Simulation summary

| Compound | Symmetry | Functional | Remark | Result |
|---|---|---|---|---|
| IrNiO4 | I41md | PBEsol | - | unit cell volume 234.0 Å³; number of atoms in the cell 24 |
| ScGa4N5 | I4/m | GFN1-xTB (tight binding) | - | unit cell volume 202.8 Å³; number of atoms in the cell 20 |
| LiBiS2 | R-3m | r2SCAN+D4 | - | unit cell volume (hexagonal axes) 331.7 Å³; number of atoms in the cell 12 |
| IrSi2 | Cmce | PET-OMat-S (machine-learned potential) | - | unit cell volume 360.9 Å³; number of formula units Z 8 |
| Sc2AlSi2 | P4/mbm | SevenNet-l3i5 (machine-learned potential) | - | unit cell volume 173.6 Å³; number of atoms in the cell 10 |
| Rb2IrN2 | P-3m1 | r2SCAN+rVV10 | - | unit cell volume 121.2 Å³; number of formula units Z 1; volume per atom 24.24 Å³ |
| Rb3Li2PuBr9 | P-3m1 | r2SCAN+rVV10 | - | unit cell volume 480.3 Å³; number of formula units Z 1 |
| YSc2O4 | Pm | r2SCAN | - | unit cell volume 324.5 Å³; number of formula units Z 4 |
| HfNF | P4/nmm | HSE06 | - | unit cell volume (Z = 2) 72.30 Å³ |
| BaRhSF | P4/nmm | PBE | - | unit cell volume (Z = 2) 157.8 Å³ |
| In2BAlN4 | Cm | LAK | - | unit cell volume (16 atoms) 189.8 Å³ |
| pre-perovskite PbTiO3 | I4/m | r2SCAN | - | unit cell volume (Z = 8) 588.4 Å³; volume per atom 14.71 Å³ |
| ordered Mg0.5Zn0.5Cu3 | P4/mmm | CHGNet 0.3.0 (machine-learned potential) | - | unit cell volume 102.7 Å³; number of atoms in the cell 8 |
| NiPtAl2 | P4/mmm | PET-OMat-S (machine-learned potential) | - | unit cell volume (Z = 1) 54.01 Å³ |
| LaNiZn | P4/nmm | optB88-vdW | - | unit cell volume 122.4 Å³; number of formula units Z 2; volume per atom 20.40 Å³ |
| ThAgPO | C2/m | r2SCAN | - | unit cell volume 871.2 Å³; number of atoms in the cell 48 |
| SnSi3C2Ge2 | Pmm2 | PET-MAD-S 1.6 (machine-learned potential) | doubtful: it relaxed to a cell whose proportions differ from the given one's by over 8% | unit cell volume 131.6 Å³; number of formula units Z 1; volume per atom 16.45 Å³ |
| Sr2Pd6InP | Pmmn | r2SCAN | - | unit cell volume (20 atoms) 417.0 Å³ |
| InSnS3 | P-31m | r2SCAN+rVV10 | - | unit cell volume 245.6 Å³; number of formula units Z 2 |
| Zn2HfSnO6 | R3 | MACE-MPA-0 (machine-learned potential) | - | unit cell volume (hexagonal axes, 30 atoms) 357.4 Å³; volume per atom 11.91 Å³ |
| Ca5P8 | C2/m | r2SCAN | - | unit cell volume (26 atoms) 585.0 Å³ |
| CsCl3 | R-3m | LDA | - | unit cell volume (hexagonal axes, Z = 3) 524.2 Å³ |
| Ba3ZrSn2O9 | Cmmm | PBE | - | unit cell volume 445.6 Å³; number of formula units Z 2 |
| In4Bi | P-3m1 | MACE-MPA-0 (machine-learned potential) | - | unit cell volume (5 atoms) 144.2 Å³; volume per atom 28.84 Å³ |
| CoSnSi | P2_1/m | MACE-MPA-0 (machine-learned potential) | - | unit cell volume (Z = 2) 95.00 Å³; volume per atom 15.83 Å³ |
| SnZnSe2 | P4/mmm | r2SCAN | - | unit cell volume 92.28 Å³; number of atoms in the cell 4; volume per atom 23.07 Å³ |
| Ge2Au2Te5 | P-3m1 | rVV10 | - | unit cell volume (9 atoms) 244.5 Å³ |
| GeBi2S4 | I-4m2 | r2SCAN | - | unit cell volume 344.6 Å³; number of atoms in the cell 14 |
| TiPtS2Se2 | P2/m | PBE+D3(BJ) | - | unit cell volume 118.6 Å³; number of atoms in the cell 6 |
| wurtzite BP | - | PET-MAD-S 1.6 (machine-learned potential) | - | unit cell volume (Z = 2) 46.87 Å³ |
| K2ScPaS4 | P2/m | r2SCAN | - | unit cell volume (8 atoms) 198.0 Å³ |
| Rb2NiBi2 | Cmcm | PBEsol | - | unit cell volume 693.1 Å³; number of formula units Z 4 |